With r2SCAN meta-GGA, we obtain for YNi3 (space group No. 166) (remark: without LO-TO splitting) a maximum zone-center phonon frequency (no LO-TO splitting) of 302 cm^-1.

With r2SCAN meta-GGA, we obtain for Ti2GaN (space group No. 166) (under 5 GPa) (remark: without LO-TO splitting) a maximum zone-center phonon frequency (no LO-TO splitting) of 618 cm^-1.

Calculations on ZrRuI6 (space group No. 157) with r2SCAN+rVV10 (remark: without LO-TO splitting) yield a maximum zone-center phonon frequency (no LO-TO splitting) of 206 cm^-1.

Calculations on CsRbSn2O3 (space group No. 166) with DFT (PBEsol) (remark: without LO-TO splitting) yield a maximum zone-center phonon frequency (no LO-TO splitting) of 673 cm^-1.